DFT results

1. Ni2PtRh6 (space group C2/m): r²SCAN total magnetic moment 4.20 μB per formula unit
2. GePb3Zr5 (space group P63/mcm): r²SCAN net magnetic moment 0.00 μB/formula unit
3. Br3Mo (space group Pm-3m): r²SCAN (remark: not the ground state; doubtful: the run may have ended in a false, metastable or unconverged electronic or spin state) magnetic moment per formula unit 0.00 μB
4. Mg3PbO (space group Pm-3m): r2SCAN+rVV10 total magnetization per formula unit 0.00 Bohr magnetons